DFT results

orthorhombic TaAlRu (Pmma) by r2SCAN+D3(BJ)-ATM => average volume per atom 15.3 A^3/atom
tetragonal TbSF (P4/nmm), electron carriers by HSE06 => absolute Seebeck coefficient S(T = 300 K) at doping level N = 1e+18 cm⁻³ -379 μV K⁻¹, absolute Seebeck coefficient S(T = 300 K) at doping level N = 1e+19 cm⁻³ -191 μV K⁻¹, absolute Seebeck coefficient S(T = 300 K) at doping level N = 1e+20 cm⁻³ -57 μV K⁻¹
rhombohedral Ti2PTe (R3m) by r2SCAN => interband part of Im ε(ω) at a photon energy of 0.5 eV 41, interband part of Im ε(ω) at a photon energy of 0.75 eV 35, interband part of Im ε(ω) at a photon energy of 1 eV 30, interband part of Im ε(ω) at a photon energy of 1.25 eV 21, interband part of Im ε(ω) at a photon energy of 1.5 eV 16, interband part of Im ε(ω) at a photon energy of 2 eV 11
monoclinic ZrO2, N(O)–Al(Zr) center by HSE06 => magnetic moment (q = +3) 1 Bohr magnetons, magnetic moment (q = +2) 0 Bohr magnetons, magnetic moment (q = -2) 0 Bohr magnetons
tetragonal Gd2OsAg (P4/mmm) by r2SCAN => shear elastic modulus 36 GPa, elastic modulus (E) 93 GPa
La6Mg23As (Fm-3m) by r2SCAN => Fermi-level DOS projected onto La 5d orbitals (per eV per La atom) 1.59, Fermi-level DOS projected onto La 4f orbitals (per eV per La atom) 0.10, Fermi-level DOS projected onto As 4s orbitals (per eV per As atom) 0.009, Fermi-level DOS projected onto As 4p orbitals (per eV per As atom) 0.053
Mg2Ni3As (R-3m) by vdW-DF2 => density of states N(E) averaged over approximately EF ± 0.2 eV 0.593 states/eV per atom
monoclinic HfO2 (P2_1/c), O(i)–Sn(Hf) center by PBE0 => binding energy of the complex ((Sn(Hf)-O(i))⁺² formed from Sn(Hf)⁰ + O(i)⁺², energy released on pairing) 0.13 eV, binding energy of the complex ((Sn(Hf)-O(i))⁺¹ formed from Sn(Hf)⁰ + O(i)⁺¹, energy released on pairing) 0.10 eV, binding energy of the complex ((Sn(Hf)-O(i))⁰ formed from Sn(Hf)⁰ + O(i)⁰, energy released on pairing) -0.02 eV, binding energy of the complex ((Sn(Hf)-O(i))⁻² formed from Sn(Hf)⁰ + O(i)⁻², energy released on pairing) 0.06 eV
monoclinic AuIn2 (C2/m) by r2SCAN => reflectivity for light of wavelength 450 nm 76 %, reflectivity for light of wavelength 550 nm 74 %, reflectivity for light of wavelength 633 nm 72 %, reflectivity for light of wavelength 650 nm 72 %
NdOs4P12 (Im-3) by r2SCAN (remark: metallic, and in good metals electrons carry most of the heat) => Pugh's ratio B/G 1.56, P-wave velocity VP 6.60 km s⁻¹, transverse speed of sound 3.88 km s⁻¹, average acoustic velocity 4.30 km s⁻¹, Debye temperature θD 512 K, κph,min 1.3 W/mK
trigonal B3PAsSb (P3m1), +0.8% uniaxial strain along [0001] by r2SCAN => strain energy per atom 0.906 meV atom⁻¹, stress along the uniaxial loading direction (positive for tension) 2.576 GPa
Y7ScO12 (C2/c), electrons by HSE06+SOC => absolute Seebeck coefficient S(T = 300 K) at doping level N = 1e+18 cm⁻³ -424 μV K⁻¹, absolute Seebeck coefficient S(T = 300 K) at doping level N = 1e+19 cm⁻³ -232 μV K⁻¹, absolute Seebeck coefficient S(T = 300 K) at doping level N = 1e+20 cm⁻³ -80 μV K⁻¹, absolute Seebeck coefficient S(T = 300 K) at doping level N = 1e+21 cm⁻³ -18 μV K⁻¹
tetragonal Au2CuIn (I4/mmm) by PET-OMAD-S (machine-learned potential) => average volume per atom 16.6 A^3/atom
hexagonal NiS by r2SCAN => valence-band hole effective mass within the ab plane 1.2 m_0, hole effective mass along the c axis 0.54 m_0
CoIn3 (Pnma) by r2SCAN => worst-axis ρ0λ 28.6 ×10⁻¹⁶ Ω m²
orthorhombic RbCoPaS3 (Cmcm) by r2SCAN => average volume per atom 24.4 A^3/atom
monoclinic RaW(PO4)2 (C2/m) by HSE06 => calculated direct gap Eg^dir 1.75 eV
trigonal ordered Mg0.5Hg0.5S0.25Se0.75 (P3m1), on the lattice of Mg2Cd2SSe3 by MACE-MPA-0 (machine-learned potential) => bulk modulus K 45 GPa
monoclinic Gd2SiO5 (C2/c), neutral V(O), site 8f at 0.2 0.14 0.67, O-rich by r2SCAN => formation energy before relaxation 6.47 eV, ΔM_net 0.0 Bohr magnetons
rhombohedral SnSbSe3 (R3m) by r2SCAN+rVV10 => average volume per atom 26.4 A^3/atom
triclinic AgPtF6 (P-1) by r2SCAN => average volume per atom 13.6 A^3/atom
hexagonal CaPtO3 (P6_322) by r2SCAN => ΔE_hull 82 meV atom⁻¹, cohesive energy per atom 4.97 eV atom⁻¹, crystallographic density Dx 6.84 g/cc, spin-orbit-corrected formation energy per atom -1.727 eV atom⁻¹
tetragonal VO2 (P4/ncc) by r2SCAN+U => calculated Eg 0.99 eV [experiment: VO2 (monoclinic, P21/c): band gap = 0.7 eV (low-temperature semiconducting phase)]
tetragonal ZnBeTe2 (P-4m2) by G0W0 with the Wannier-Mott model (from r2SCAN) (remark: estimated for the indirect exciton, with the direct one at 3.21 eV, and with the binding by the Wannier-Mott model) => calculated optical band gap (G0W0-BSE) 2.94 eV
trigonal Hg3ZrSe2Cl6 (P-3m1) by r2SCAN+rVV10 => in-plane electron effective mass m*ab 0.91 m_0, electron effective mass along the c axis 1.9 m_0
Sc2HfS4 (Cmmm) by r2SCAN => average volume per atom 19.7 A^3/atom
orthorhombic Mo9Se11(1 1 0) slab (Cmcm), Se termination above Mo, 2 Se, Se, 2 Mo and 2 Mo by r2SCAN => vacuum work function 5.57 eV
tetragonal ordered Mg0.25Hg0.25Zn0.5S (I-42m) by r2SCAN => Kurtz–Perry effective second-harmonic generation coefficient dKP 13.6 pm/V, maximum SHG coefficient d for parallel pump and harmonic polarizations 18.5 pm/V, Miller's ratio 0.147 pm/V
orthorhombic RbAgCO3 (Ibca) by r2SCAN shifted to the HSE06 gap => n∞ 1.78, high-frequency dielectric constant ε∞ 3.17, real part of the complex refractive index at 589 nm 1.82, birefringence in the long-wavelength limit 0.071, birefringence (λ = 589 nm) 0.072, Abbe number Vd 27
cubic NiGe2 (Fm-3m) by r2SCAN => absorption cross section per particle volume (C_abs/V) for a small sphere immersed in water, 400 to 700 nm 12 μm²/μm³, absorption cross section per particle volume (C_abs/V) for a small sphere immersed in water, 700 to 1350 nm 6.2 μm²/μm³
orthorhombic BaCd2O3 (Pmmn) by HSE06 => calculated direct gap Eg^dir 2.49 eV
monoclinic Mg2Pt3O8 (C2/m), H(i) by r2SCAN with HSE06 band edges => ZPL for capture of a valence-band hole (initial charge state 0) 2.01 eV